{"compound": "SnSiS2Se2", "space_group": "C2", "method": "PBEsol", "volume of the unit cell [Å³]": 317.0, "number of formula units Z": 2}